First-principles data

L11 PtCu (R-3m), at 10 GPa | MACE-MPA-0 (machine-learned potential) | volume 13.4 Å³/atom
cubic PdMg₂Li (Fm3̄m, #225) | r2SCAN, from the optical spectrum | plasma energy of the free electrons 7.28 eV
Li2ICl (P3m1) | DFT (r2SCAN) | bulk modulus 19 GPa
orthorhombic indium oxide fluoride (InOF) (Fddd, #70) | an independent-particle absorption spectrum (r2SCAN, shifted to HSE06's gap) | photon energy at which absorption reaches 1 per μm 3.44 eV | electronic permittivity by independent particles 3.25 | Abbe number 29.1 | spread of the onset of absorption between polarisations 1.14 eV | calculated height of the onset of absorption above the band gap 0.32 eV
orthorhombic PtIrSi₂ (Pmn2₁, #31), (100) surface, 5.3 Å thick film | rev-vdW-DF2 | density of states within about 0.4 eV of the Fermi level 0.446 states/eV per atom
LaNi2Si2 (I4/mmm) | PET-OMAD-S (machine-learned potential) | bulk modulus 118 GPa
tetragonal PdLiH (P4/mmm, #123) | phonons alone in r2SCAN, at 300 K | mean free path of electrons at 300 K in r2SCAN 31.5 nm
monoclinic iron orthotantalate (FeTaO₄) (P2₁/c, #14) | hybrid DFT (HSE06) | calculated band gap 3.58 eV
hexagonal Al₃Ga₂OsTh₃ (P6̄2m, #189) | phonons alone in r2SCAN, at 300 K | mean free path of electrons at 300 K in r2SCAN 5.6 nm
Ta4PTe4 (Pmmn) | r2SCAN+rVV10 | field gradient Vzz at Ta -38.42 10²¹ V/m² | asymmetry η of the gradient at Ta 0.04 | frequency of ¹⁸¹Ta's highest NQR line 630.9 MHz | quadrupole coupling of ¹⁸¹Ta 2944.7 MHz
Ti2CSn MAX phase (P63/mmc), +2% uniaxial strain along [0001], other dimensions held | DFT (PBEsol) | phonon-limited resistivity at 300 K 14.8 μΩ cm
rhombohedral Hf₂CaSrO₆ (R3, #146) | DFT (r2SCAN) | formation energy -3.63 eV/atom
monoclinic Al₄Zn₂Cu₂Te₉ (C2, #5) | hybrid DFT (HSE06) | calculated band gap 2.14 eV
rhombohedral CsCaO₃H₃ (R3c, #161) | DFT (r2SCAN) | formation energy -1.77 eV/atom
trigonal zinc silicon nitride (ZnSiN₂) (P3m1, #156), -2% (0001) biaxial strain | PBEsol+U | volume 9.9 Å³/atom
tetragonal FeBa₃SbO₇ (I4mm, #107) | r2SCAN+U | largest atomic moment 3.85 μB | magnetisation 0.00 T | lead of parallel spins over the best other order -170 meV per magnetic atom